At the r2SCAN level, rhombohedral Ir<sub>3</sub>TiBa<sub>4</sub>O<sub>12</sub> in R-3m (remark: metallic, and in good metals electrons carry most of the heat) shows a bulk over shear modulus of 2.61, a longitudinal sound speed of 5.05 km/s, a transverse sound speed of 2.54 km/s, a mean sound speed of 2.85 km/s, a Debye temperature of 356 K and a minimum lattice thermal conductivity of 0.99 W/(m K). According to r2SCAN+rVV10, monoclinic Ca<sub>3</sub>SrBa<sub>2</sub>Te<sub>6</sub> in C2/m has a bulk over shear modulus of 1.65, a longitudinal sound speed of 3.77 km/s, a transverse sound speed of 2.18 km/s, a mean sound speed of 2.42 km/s, a Debye temperature of 218 K and a minimum lattice thermal conductivity of 0.41 W/(m K).